Calculated properties

VSnO2 (R-3m) | DFT (PBEsol) | conventional cell volume (hexagonal axes) 159.6 Å³ | number of atoms in the cell 12
rutile niobium dioxide | DFT (PBEsol) | conventional cell volume (Z = 2) 70.13 Å³ | volume per atom 11.69 Å³
Cs3InSn4 (Cmc21) | DFT (r2SCAN) | conventional cell volume 1556 Å³ | number of formula units Z 4
ordered InTe0.5Se0.5 (Pmn21) | DFT (PBE) | conventional cell volume 253.2 Å³ | number of atoms in the cell 8 | volume per atom 31.65 Å³